Computed values

compound	symmetry	theory	result
Ba4NpSe6	R-3c	r2SCAN+rVV10	ΔE_f -2.21 eV per atom
SrSb2F10	Cc, #9	r2SCAN+rVV10	principal EFG component V_zz at the Sr site -4.47 ×10²¹ V/m²; η_Q(Sr) 0.70; Sr quadrupolar coupling constant C_Q (absolute value) 33.0 MHz; highest Sr NQR frequency 5.27 MHz